Calculated properties

crystal  space group  functional  remark  magnetic moment [μB per formula unit]
BaAlSiH  P3m1  DFT (r2SCAN)  -  0.00
K3TlU2Te6  No. 12  r²SCAN+rVV10  -  0.00
TiMn3  Cm  DFT (r2SCAN)  -  0.00
FeNiPt5  No. 44  DFT (r2SCAN)  another spin order may be lower  5.83
KEuTi2O6  P4/mmm  DFT (r2SCAN)  -  6.0
RhSBr5  P-1  r²SCAN+rVV10  -  0.00
kagome iron germanide  -  r²SCAN+D4  in its own antiferromagnetic order  0.00
Lu3RhZn2N  No. 227  DFT-PBEsol  -  0.00
MnGa  No. 51  DFT (r2SCAN)  -  0.00
LiCdInSe3  Cm  r²SCAN+rVV10  -  0.00
Sr4CoIr3O12  P-1  DFT (r2SCAN)  -  8.0
Hf2FeCo2  Immm  DFT-PBEsol  other calculations of this phase find no net moment  2.48
Ce2PuN2Te2  C2/m  DFT (r2SCAN)  -  6.00
lithium iron(III) pyrophosphate (LiFeP2O7)  No. 4  r²SCAN+U  -  0.00
PtCu3  No. 221  DFT (r2SCAN)  -  0.00
CsC9  No. 194  DFT (r2SCAN)  -  0.00
NaNi2P3O10  No. 11  r²SCAN+U  -  0.00
TaFeGa  P-62m  DFT (r2SCAN)  -  0.00
Sc5Ga3  Cmcm  DFT (r2SCAN)  -  0.33
NaMo3Te3  No. 176  r²SCAN+rVV10  -  0.00
Bi2S11  No. 31  DFT (r2SCAN)  -  0.00
Fe3Ag3Sb2  P4mm  DFT-PBE  another spin order may be lower  6.90
HgBeS2  No. 122  DFT (r2SCAN)  -  0.00
CoPdZn2  No. 225  DFT-PBEsol  the magnetic order is undecided  0.10
MnCrF7  No. 74  r²SCAN+U  -  0.00
LaTi2Ge2  No. 139  r²SCAN+rVV10  the magnetic order is undecided  2.20
SrPbO2  No. 11  DFT (r2SCAN)  -  0.00
hexagonal ditantalum nitride  No. 162  DFT (r2SCAN)  -  0.00
HfCrC2  No. 166  DFT (LDA)  -  0.00
Li2CrP2  No. 194  DFT (r2SCAN)  -  0.00
BaLu2O4  No. 63  DFT-PBE  -  0.00
CoNi5Ir6  No. 71  DFT (r2SCAN)  -  1.90